{"formula": "Ag1 Se2 Y1", "sg": "C2/m", "case": "(100)-plane biaxial strain: +1.5%", "xc": "DFT-r2SCAN", "maximum distance from Ag to its first-shell neighbors [Å]": 2.977, "strain perpendicular to the (100) plane [%]": -1.142}